Simulation summary

compound & space group & theory & result \\
\hline
orthorhombic Pd14AgTe & Amm2 & r²SCAN & unit cell volume (32 atoms) 495.7 Å³ \\
cubic Rb2MoO4 & Fd-3m & LDA & unit cell volume (Z = 8) 1016 Å³ \\
monoclinic RbHBrI & Pm & GGA-PBEsol & unit cell volume 162.3 Å³; number of formula units Z 1 \\
tetragonal Mg3Pd12Te & P4/mmm & r²SCAN & unit cell volume (16 atoms) 248.6 Å³ \\
monoclinic Pt2S2SeTe & C2/m & rev-vdW-DF2 & unit cell volume 510.3 Å³; number of atoms in the cell 24; volume per atom 21.26 Å³ \\
hexagonal Cu3In & P63/mmc & SevenNet-0 (machine-learned potential) & unit cell volume (8 atoms) 114.6 Å³; volume per atom 14.32 Å³ \\
Cu7Sn6Bi3 & R-3m & r2SCAN+rVV10 & unit cell volume (hexagonal axes, 48 atoms) 982.6 Å³ \\
hexagonal GeTe & P63/mmc & LAK & unit cell volume 116.3 Å³; number of atoms in the cell 4 \\
tetragonal ZnTi2Mo & P4/mmm & vdW-DF3-opt2 & unit cell volume 61.64 Å³; number of formula units Z 1; volume per atom 15.41 Å³ \\
trigonal Nb6C5N & P-31m & r²SCAN & unit cell volume 133.3 Å³; number of atoms in the cell 12; volume per atom 11.11 Å³ \\
triclinic MgCdGe2P3As & P1 & MACE-MPA-0 (machine-learned potential) & unit cell volume 187.3 Å³; number of formula units Z 1 \\
cubic TaMnCoAl & F-43m & r²SCAN & unit cell volume (16 atoms) 205.4 Å³ \\